Computed values

We ran DFT-r2SCAN on Ba2PdPaO6 (P4/mmm) and found that its electrons per atom (filled shells, Ba 5p) is 5.9, its band centre from the Fermi level (filled shells, Ba 5p) is -12.37 eV, its electrons per atom (filled shells, Pd 4d) is 8.2, its band centre from the Fermi level (filled shells, Pd 4d) is -3.37 eV, its electrons per atom (filled shells, Pa 6d) is 1.7 and its band centre from the Fermi level (filled shells, Pa 6d) is -4.98 eV.

When CaLuCuSeS2 (Cmcm, No. 63) is calculated with DFT-r2SCAN, the energy above hull is 17 meV/atom, the cohesive energy is 4.92 eV/atom and the density is 5.51 g/cm³.

When YAgPb (P-62m, No. 189) is calculated with DFT-r2SCAN, the colour CIELAB (L*) is 77, the colour CIELAB (a*) is 1, the colour CIELAB (b*) is -4 and the colour CIELAB (C*) is 4.

When CaSc2TiO6 (R3, No. 146) is calculated with DFT-r2SCAN (remark: signs depend on the cell's orientation), the piezoelectric strain coefficient (d11) is -3.4 pC/N, the piezoelectric strain coefficient (d14) is 2.6 pC/N, the piezoelectric strain coefficient (d15) is -4.1 pC/N, the piezoelectric strain coefficient (d22) is -0.6 pC/N, the piezoelectric strain coefficient (d31) is -1.0 pC/N and the piezoelectric strain coefficient (d33) is 0.3 pC/N.